At the HSE06 level, LiSrAl₃N₄ [P-1] shows a cell volume per atom of 11.4 A^3/atom. At the r²SCAN level, Ag₅Si₂S₇ [Cc] shows a modulus of rigidity (G) of 10.1 GPa, an E-modulus of 28.6 GPa, a Poisson's coefficient ν of 0.41, a mass density of 4.54 g/cm^3, an incompressibility K of 50.1 GPa and a universal elastic anisotropy index of 0.96. According to r²SCAN, Mg₈CoGa₂ [C2/m] has a principal EFG component Vzz at the Co site of 0.76 ×10²¹ V/m², an electric field gradient asymmetry η at the cobalt nucleus of 0.88, a magnitude of CQ(Co) of 7.74 MHz, a highest nuclear quadrupole resonance frequency of cobalt of 1.52 MHz, a principal EFG component Vzz at the Ga site of 3.61 ×10²¹ V/m² and an electric field gradient asymmetry η at the gallium nucleus of 0.74. According to r²SCAN, D019 Ni₃In (remark: without LO-TO splitting) has a maximum zone-center phonon frequency (no LO-TO splitting) of 267 cm⁻¹.